Simulation summary

Task: estimate the HSE06 hybrid DFT result for C_i diffusion in ZnTe (neutral charge state) (remark: this method missed its lab check).
Answer: migration barrier in all three dimensions 0.96 eV

Task: estimate the HSE06 hybrid DFT result for a C substitutional on O neighboring an O vacancy defect (C_O–Vac_O) in bixbyite In2O3 (remark: C_O–v_O(+8) may not be converged; the host may rearrange around C_O–v_O(+8)).
Answer: metastable (8+/7+) thermodynamic transition level above the valence band edge 0.80 eV and metastable (8+/7+) thermodynamic transition level below the conduction band edge 1.80 eV

Q: What does r²SCAN, from the elastic constants give for Ta3TiBa4O12 (P4/mmm, tetragonal)?
A: The vL (polycrystal) is 6.21 km s⁻¹, the polycrystalline transverse sound velocity is 3.59 km s⁻¹ and the θD from the elastic constants Cij is 496 K.

Task: estimate the r2SCAN meta-GGA result for Al3Sc9O2 (P-3m1, trigonal) (uniaxial strain ε = -2.4% along [11-20]).
Answer: volume 18 Å³/atom

Task: estimate the r2SCAN meta-GGA result for the Pb5HgTh2 (031) surface (Pbam, orthorhombic).
Answer: surface formation energy 0.6 J m⁻²

Task: estimate the r²SCAN+rVV10 result for Hf2Te3Se (P-3m1, trigonal).
Answer: interband imaginary permittivity ε″ at 0.5 eV 3.4, interband imaginary permittivity ε″ at 0.75 eV 2.5, interband imaginary permittivity ε″ at 1 eV 4.6, interband imaginary permittivity ε″ at 1.25 eV 13, interband imaginary permittivity ε″ at 1.5 eV 19 and interband imaginary permittivity ε″ at 2 eV 13

Task: estimate the r²SCAN+SOC result for the AlCuIrHf (110) surface (F-43m, cubic) (thickness t = 11.0 Å).
Answer: density of electronic states g(E) within roughly 0.2 eV on either side of the Fermi level 0.488 states/eV per atom

Q: What does r2SCAN meta-GGA give for Rh2Zr6Sc (C2/m, monoclinic)?
A: The second-order elastic constant C11 is 170 GPa, the second-order elastic constant C12 is 76.7 GPa, the second-order elastic constant C13 is 60.0 GPa, the second-order elastic constant C22 is 156 GPa, the second-order elastic constant C23 is 70.1 GPa and the second-order elastic constant C33 is 161 GPa.